DFT (LDA) gives CaO (P6_3/mmc, #194) a volume of the conventional unit cell (Z = 2) of 52.39 Å³.
DFT-HSE06 predicts that hexagonal antiperovskite Ba3NSb has a volume of the conventional unit cell (Z = 2) of 332.9 Å³.
SOGGA predicts that ordered Cd0.125Hg0.375Zn0.5Se (P3m1, #156) has a volume of the conventional unit cell of 403.2 Å³ and a number of atoms in the cell of 16.
DFT-r2SCAN predicts that Hf4BN3 (Pm-3m, #221) has a volume of the conventional unit cell of 96.64 Å³ and a number of atoms in the cell of 8.
DFT-PBEsol predicts that 1T-PdTe2 has a volume of the conventional unit cell (Z = 1) of 71.58 Å³.
PET-OMat-S (machine-learned potential) predicts that WV2C3 (Amm2, #38) has a volume of the conventional unit cell of 116.1 Å³ and a number of atoms in the cell of 12.
rev-vdW-DF2 predicts that PdSiSe3 (P42_12, #90) has a volume of the conventional unit cell of 476.8 Å³ and a number of atoms in the cell of 20.
PET-OMat-S (machine-learned potential) gives Mo4Al3 (I4/mmm, #139) a volume of the conventional unit cell (Z = 2) of 216.8 Å³.
DFT-r2SCAN predicts that MgPt2Cd (P4/mmm) has a volume of the conventional unit cell of 65.04 Å³, a number of formula units Z of 1 and a volume per atom of 16.26 Å³.
DFT-r2SCAN predicts that Ba2SiH (Pmn21) has a volume of the conventional unit cell (16 atoms) of 470.9 Å³.
r²SCAN+rVV10 gives CeHIBr (P-3m1, #164) a volume of the conventional unit cell of 214.4 Å³ and a number of atoms in the cell of 8.
r²SCAN+rVV10 gives Mg2InNbO6 (R3, #146) a volume of the conventional unit cell (hexagonal axes) of 335.4 Å³ and a number of formula units Z of 3.